First-principles data

## tetragonal PdAgAuAl (P4mm)
r2SCAN results
average net Bader charge per Pd atom: -1.15 e
average net Bader charge per Ag atom: 0.11 e
average net Bader charge per Au atom: -0.98 e
average net Bader charge per Al atom: 2.01 e

## orthorhombic Y3ScSb2 (Immm)
r²SCAN+rVV10 results
average net Bader charge per Y atom: 1.28 e
average net Bader charge per Sc atom: 0.66 e
average net Bader charge per Sb atom: -2.24 e

## Fe3Zn (Cmmm)
r2SCAN results
average net Bader charge per Fe atom: 0.03 e
average net Bader charge per Zn atom: -0.10 e

## orthorhombic LaAu5Al2 (Immm)
r2SCAN results
average net Bader charge per La atom: 1.73 e
average net Bader charge per Au atom: -1.09 e
average net Bader charge per Al atom: 1.85 e

## tetragonal CaRh4Ge6 (I-42m)
r2SCAN results
average net Bader charge per Ca atom: 1.42 e
average net Bader charge per Rh atom: -0.68 e
average net Bader charge per Ge atom: 0.22 e

## HfZrMoRh (P4mm)
r2SCAN results
average net Bader charge per Hf atom: 1.32 e
average net Bader charge per Zr atom: 1.32 e
average net Bader charge per Mo atom: -1.12 e
average net Bader charge per Rh atom: -1.53 e

## triclinic C24H30Dy2O18P6 (P-1)
r²SCAN+rVV10 results
average net Bader charge per Dy atom: 2.34 e
average net Bader charge per H atom: 0.18 e
average net Bader charge per C atom: -0.20 e
average net Bader charge per P atom: 3.66 e
average net Bader charge per O atom: -1.52 e

## orthorhombic Ca2Ir3Ge5 (Ibam)
r2SCAN results
average net Bader charge per Ca atom: 1.42 e
average net Bader charge per Ir atom: -1.11 e
average net Bader charge per Ge atom: 0.10 e

## monoclinic CoNi2Pt (Cm)
r2SCAN results
average net Bader charge per Co atom: 0.36 e
average net Bader charge per Ni atom: 0.13 e
average net Bader charge per Pt atom: -0.62 e

## V5Mo3 (P4/mmm)
r2SCAN results
average net Bader charge per V atom: 0.45 e
average net Bader charge per Mo atom: -0.76 e

## monoclinic C12H12O6P2 (P21/c)
r²SCAN+rVV10 results
average net Bader charge per C atom: -0.15 e
average net Bader charge per H atom: 0.28 e
average net Bader charge per P atom: 3.70 e
average net Bader charge per O atom: -1.49 e

## tetragonal MgZr2Ni (P4mm)
r2SCAN results
average net Bader charge per Mg atom: 1.31 e
average net Bader charge per Zr atom: 0.25 e
average net Bader charge per Ni atom: -1.82 e

## hexagonal Y4MnOS6 (P63mc)
r2SCAN results
average net Bader charge per Y atom: 2.07 e
average net Bader charge per Mn atom: 1.20 e
average net Bader charge per O atom: -1.45 e
average net Bader charge per S atom: -1.34 e

## V6Mo5Cr (Cmmm)
r2SCAN results
average net Bader charge per V atom: 0.62 e
average net Bader charge per Mo atom: -0.70 e
average net Bader charge per Cr atom: -0.18 e

## monoclinic Al5Si (Cm)
r2SCAN results
average net Bader charge per Al atom: 0.28 e
average net Bader charge per Si atom: -1.39 e

## cubic PdAs3 (Im-3)
r2SCAN results
average net Bader charge per Pd atom: -0.10 e
average net Bader charge per As atom: 0.03 e

## tetragonal Ba2RhCu3Sb4 (P-4m2)
r2SCAN results
average net Bader charge per Ba atom: 1.27 e
average net Bader charge per Rh atom: -0.64 e
average net Bader charge per Cu atom: -0.11 e
average net Bader charge per Sb atom: -0.39 e

## orthorhombic Zr3N2 (Immm)
r2SCAN results
average net Bader charge per Zr atom: 1.34 e
average net Bader charge per N atom: -2.02 e

## tetragonal Y2RuAu (P4/mmm)
r2SCAN results
average net Bader charge per Y atom: 1.62 e
average net Bader charge per Ru atom: -1.62 e
average net Bader charge per Au atom: -1.63 e

## tetragonal AgAlGeSe4 (I-4)
r²SCAN+rVV10 results
average net Bader charge per Ag atom: 0.33 e
average net Bader charge per Al atom: 2.21 e
average net Bader charge per Ge atom: 1.04 e
average net Bader charge per Se atom: -0.89 e

## monoclinic Y8Ni2Ru (C2/m)
r2SCAN results
average net Bader charge per Y atom: 1.10 e
average net Bader charge per Ni atom: -2.67 e
average net Bader charge per Ru atom: -3.42 e

## tetragonal TiPt7 (I4/mmm)
r2SCAN results
average net Bader charge per Ti atom: 1.71 e
average net Bader charge per Pt atom: -0.24 e

## monoclinic Hf4In5Al2 (P2/m)
r2SCAN results
average net Bader charge per Hf atom: 0.94 e
average net Bader charge per In atom: -0.58 e
average net Bader charge per Al atom: -0.43 e

## cubic Na6O(PO4)Br (F-43m)
r2SCAN results
average net Bader charge per Na atom: 0.86 e
average net Bader charge per P atom: 3.84 e
average net Bader charge per O atom: -1.63 e
average net Bader charge per Br atom: -0.90 e

## CaMgSn (P4/nmm)
r2SCAN results
average net Bader charge per Ca atom: 1.38 e
average net Bader charge per Mg atom: 1.45 e
average net Bader charge per Sn atom: -2.83 e

## CsRaVSe4 (P21/m)
r²SCAN+rVV10 results
average net Bader charge per Cs atom: 0.82 e
average net Bader charge per Ra atom: 1.50 e
average net Bader charge per V atom: 1.43 e
average net Bader charge per Se atom: -0.93 e

## rhombohedral BaSr4In2 (R-3m)
r2SCAN results
average net Bader charge per Ba atom: 0.90 e
average net Bader charge per Sr atom: 1.17 e
average net Bader charge per In atom: -2.80 e

## tetragonal YSc2In3 (P4/mmm)
r2SCAN results
average net Bader charge per Y atom: 1.34 e
average net Bader charge per Sc atom: 1.33 e
average net Bader charge per In atom: -1.33 e

## Fe5ZnGa2 (I4/mmm)
r2SCAN results
average net Bader charge per Fe atom: 0.07 e
average net Bader charge per Zn atom: -0.07 e
average net Bader charge per Ga atom: -0.13 e

## Cr3Rh4Si (I4/mmm)
r2SCAN results
average net Bader charge per Cr atom: 0.89 e
average net Bader charge per Rh atom: -0.79 e
average net Bader charge per Si atom: 0.50 e

## orthorhombic Sr3BiP (Pnma)
r²SCAN+rVV10 results
average net Bader charge per Sr atom: 1.39 e
average net Bader charge per Bi atom: -2.05 e
average net Bader charge per P atom: -2.12 e

## tetragonal Mg4HfIn5 (P4/mmm)
r2SCAN results
average net Bader charge per Mg atom: 1.43 e
average net Bader charge per Hf atom: 0.77 e
average net Bader charge per In atom: -1.30 e